{"formula": "Ca2AuN", "sg": "Cmcm", "case": "neutral v_Au center, Au-rich conditions", "xc": "r²SCAN", "formation energy [eV]": 0.76}
{"formula": "SrPb2O2Cl2", "sg": "C2/m", "case": "neutral Sr_Pb center, 28-site supercell, all Δμ = 0 relative to the elemental phases", "xc": "rev-vdW-DF2", "remark": "doubtful: it includes the strain energy of another functional's geometry", "formation energy [eV]": -3.45}
{"formula": "AgIn4AlSe8", "sg": "P-42m", "case": "neutral v_Se center (next to 1 Al and 2 In), 28-site supercell, all Δμ = 0 relative to the elemental phases", "xc": "PBEsol+D3", "remark": "doubtful: it includes the strain energy of another functional's geometry", "formation energy [eV]": 2.31}
{"formula": "BaLu2O4", "sg": "Pnma", "case": "neutral v_Lu center, Wyckoff position 4c at (0.07, 0.25, 0.39), Lu-rich limit", "xc": "r²SCAN", "formation energy [eV]": 12.71}
{"formula": "Bi5SbSe3Te6", "case": "neutral v_Te center (site 5 of 6) in a sheet, 30-site supercell, all Δμ = 0 relative to the elemental phases", "xc": "LDA", "remark": "doubtful: it includes the strain energy of another functional's geometry", "formation energy [eV]": 1.74}
{"formula": "Y4Ag", "sg": "I4/mmm", "case": "neutral Ag_i center, 25-atom supercell, Ag-rich conditions", "xc": "GGA-PBEsol", "formation energy [eV]": 0.64}
{"formula": "Mo5Ge3C", "sg": "P6_3/mcm", "case": "neutral v_Ge center, 36-site supercell, all Δμ = 0 relative to the elemental phases", "xc": "MACE-MPA-0 (machine-learned potential)", "formation energy [eV]": 1.78}
{"formula": "MgMnPd14", "sg": "P4/mmm", "case": "neutral v_Pd center (site 2 of 5), 32-site supercell, all Δμ = 0 relative to the elemental phases", "xc": "r²SCAN", "formation energy [eV]": 1.22}